| Compound | Space group | Case | Theory | Result |
|---|---|---|---|---|
| Ni8RuPt2 | P-1, No. 2 | 99Ru Mössbauer spectrum | r²SCAN | isomer shift against Ru metal (Ru) -0.13 mm/s; quadrupole coupling (Ru) -0.16 mm/s; field gradient Vzz (Ru) -2.06 ×10²¹ V/m²; field gradient's asymmetry (Ru) 0.81 |
| La2RuPt3Ga4 | P-4m2, No. 115 | 99Ru Mössbauer spectrum | r²SCAN | isomer shift against Ru metal (Ru) -0.43 mm/s; quadrupole coupling (Ru) 0.42 mm/s; field gradient Vzz (Ru) 5.44 ×10²¹ V/m²; field gradient's asymmetry (Ru) 0.00 |
| ScRuPdAl | F-43m, No. 216 | 99Ru Mössbauer spectrum | r²SCAN | isomer shift against Ru metal (Ru) -0.45 mm/s; quadrupole coupling (Ru) 0.00 mm/s |
| Ba4FeRuO8 | Cmmm | 99Ru Mössbauer spectrum | r²SCAN | isomer shift against Ru metal (Ru) 0.00 mm/s; quadrupole coupling (Ru) -0.11 mm/s; field gradient Vzz (Ru) -1.46 ×10²¹ V/m²; field gradient's asymmetry (Ru) 0.30 |